| Crystal | Space group | Functional | Result |
|---|---|---|---|
| Ce3AsS5Cl2 | Cc | r²SCAN | cell volume (44 atoms) 1081 Å³ |
| tetragonal tungsten manganese boride W2MnB2 | No. 127 | r²SCAN | unit cell volume (Z = 2) 106.1 Å³; volume per atom 10.61 Å³ |
| monoclinic SbO2H5Cl6 | No. 15 | r2SCAN+D4 | unit-cell volume 974.4 Å³; number of atoms in the cell 56; volume per atom 17.40 Å³ |
| trigonal tantalum niobium sulfide TaNb5S6 | No. 162 | HSE06 | unit-cell volume (12 atoms) 182.6 Å³ |
| rhombohedral CdAlAsS | No. 160 | HSE06 | cell volume V (hexagonal axes) 286.8 Å³; number of atoms in the cell 12; volume per atom 23.90 Å³ |
| RbF | P63/mmc | MACE-MPA-0 (machine-learned potential) | unit cell volume (4 atoms) 111.5 Å³ |
| orthorhombic Ca-Pt-Au-Al compound CaPtAuAl2 | No. 42 | PET-MAD-S 1.6 (machine-learned potential) | cell volume (20 atoms) 392.3 Å³ |
| hexagonal Mn3Co3As2P | No. 174 | GGA-PBE | unit cell volume (Z = 1) 111.4 Å³ |